DFT results

r2SCAN+rVV10 gives Ru₂P₂S (P3̄m1) a unit-cell volume (5 atoms) of 75.30 Å³ and a volume per atom of 15.06 Å³.
PET-MAD-S 1.6 (machine-learned potential) gives Pb₂GeSi (R3m) a unit-cell volume (hexagonal axes) of 745.5 Å³, a number of formula units Z of 6 and a volume per atom of 31.06 Å³.